Calculated properties

compound  space group  case  functional  remark  result
B4NP2Sb  No. 156  -  DFT (r2SCAN)  -  lowest Γ-point phonon frequency excluding acoustic modes (imaginary reported as negative) -87.54 1/cm
C8H8Cl2CoN2S2  No. 15  -  r²SCAN+rVV10  -  elastic constant C46 2.5 GPa
BaIr2Cu  R3m  -  MACE-MPA-0 (machine-learned potential)  -  formation energy from the elements -0.15 eV/atom
MgHf3C  No. 221  -  DFT (r2SCAN)  -  density of states N(E) averaged over approximately EF ± 0.2 eV 0.405 states/eV per atom
B-Ta2O5  No. 15  Co(i) defect  r²SCAN with HSE06 band edges  further charges may be stable  trap level Et − Ev (4+/3+) 0.88 eV; trap depth Ec − Et (4+/3+) 3.82 eV; trap level Et − Ev (3+/2+) 2.19 eV; trap depth Ec − Et (3+/2+) 2.50 eV; trap level Et − Ev (2+/+) 3.19 eV; trap depth Ec − Et (2+/+) 1.50 eV
La13Gd3O24  No. 5  -  DFT (r2SCAN)  -  distance to the convex hull 10 meV atom⁻¹; cohesive energy (E_coh) 6.96 eV/atom; ρ_calc 6.18 g/cc
SrAg2SnSe2S2  No. 5  -  r²SCAN+rVV10  -  average volume of silver atoms by Bader partitioning 21.4 Å3; average volume of strontium atoms by Bader partitioning 20.2 Å3; average volume of tin atoms by Bader partitioning 18.1 Å3; average volume of selenium atoms by Bader partitioning 31.3 Å3; average volume of sulfur atoms by Bader partitioning 28.0 Å3
K2Ag4S3  No. 12  -  DFT (r2SCAN)  -  formation energy from the elements -0.61 eV/atom